First-principles data

MoN4Ta4W3 (space group I4mm) by PET-OMat-S (machine-learned potential) -> unit cell volume 303.1 Å³, number of formula units Z 2
Sb4Se7Sn (space group P-3m1) by BEEF-vdW -> volume of the conventional unit cell (12 atoms) 355.5 Å³, volume per atom 29.63 Å³